Within DFT-r2SCAN, TlScTe2 (R3m) (remark: doubtful: the gap is so narrow that the bands may be inverted) is found to have a hole mass (harmonic mean over directions) of 0.225 m_e.
BeCdSi₂As₄ (I-4) was studied in DFT-PBEsol, where its hole mass (harmonic mean over directions) equals 0.192 m_e, its shear modulus (Hill average) equals 42.48 GPa, its Young's modulus (Hill average) equals 106.9 GPa, its elastic constant C11 equals 113.6 GPa and its elastic constant C12 equals 52.52 GPa.
Within DFT-PBEsol, HgTl₂PbCl₄ (C2/m) is found to have a hole mass (harmonic mean over directions) of 0.492 m_e, a shear modulus (Hill average) of 7.37 GPa, a Young's modulus (Hill average) of 19.59 GPa, a Poisson's ratio (Hill average) of 0.330 and a longitudinal speed of sound in a polycrystal of 2.074 km/s.
Al₄PAs₃ (P-4m2) was studied in DFT-PBEsol, where its hole mass (harmonic mean over directions) equals 0.259 m_e, its shear modulus (Hill average) equals 41.07 GPa, its Young's modulus (Hill average) equals 104.4 GPa, its elastic constant C11 equals 139.1 GPa and its elastic constant C12 equals 31.59 GPa.
Y4SeS3Te2 (C2) was studied in DFT-PBEsol, where its hole mass (harmonic mean over directions) equals 0.357 m_e, its shear modulus (Hill average) equals 23.12 GPa, its Young's modulus (Hill average) equals 59.65 GPa, its highest zone-centre vibration of the computed cell equals 315.0 cm⁻¹, its energy of mixing from Y2Se2Te and Y2S2Te in the Immm structure equals 4.009 meV/atom and its Poisson's ratio (Hill average) equals 0.290.
Within DFT-r2SCAN, Cd₅Mg₃S₇Te (Cm) is found to have a hole mass (harmonic mean over directions) of 0.551 m_e.
MgCd₃Se₃S (R3m) was studied in DFT-r2SCAN, where its hole mass (harmonic mean over directions) equals 0.440 m_e, its highest zone-centre vibration of the computed cell equals 316.4 cm⁻¹ and its energy of mixing from MgCd3S4 and MgCd3Se4 in the P-43m structure equals 4.224 meV/atom.
Within DFT-PBEsol, Ag₂SiS₃ (P2₁/c) is found to have a hole mass (harmonic mean over directions) of 1.620 m_e.
Within DFT-PBEsol, CaZnAs (C2/m) is found to have a hole mass (harmonic mean over directions) of 0.650 m_e, a shear modulus (Hill average) of 27.00 GPa, a Young's modulus (Hill average) of 69.79 GPa, a Poisson's ratio (Hill average) of 0.293 and a longitudinal speed of sound in a polycrystal of 4.509 km/s.
AlGa2P2Sb (Cm) was studied in DFT (LDA) (remark: doubtful), where its hole mass (harmonic mean over directions) equals 0.224 m_e.
SnHfO₃ (R3m) was studied in DFT-PBEsol, where its hole mass (harmonic mean over directions) equals 0.882 m_e, its shear modulus (Hill average) equals 56.70 GPa, its Young's modulus (Hill average) equals 148.7 GPa, its elastic constant C11 equals 246.8 GPa and its elastic constant C12 equals 123.3 GPa.
Within DFT-r2SCAN, CaF2 (Fm-3m) (-0.5% uniaxial strain along [111]) is found to have a hole mass (harmonic mean over directions) of 1.985 m_e, an energy relative to the unstrained cell of 0.099 meV/atom and a uniaxial stress, positive in tension of -0.473 GPa.
N (C2/m) was studied in r2SCAN+D3(BJ) (remark: doubtful), where its hole mass (harmonic mean over directions) equals 5.704 m_e.
K2PbBr6 (I4/m) was studied in HSEsol (remark: doubtful), where its hole mass (harmonic mean over directions) equals 1.732 m_e.
Within DFT-PBEsol, K₂MnF₄ (Fmmm) (keeping the Rb₂MnF₄ lattice) (remark: doubtful) is found to have a hole mass (harmonic mean over directions) of 6.249 m_e.
Within rVV10, a two-dimensional (2D) nanosheet of AlCl₃ (R-3) (thickness 1 layer) (remark: doubtful) is found to have a hole mass (harmonic mean over directions) of 1.987 m_e.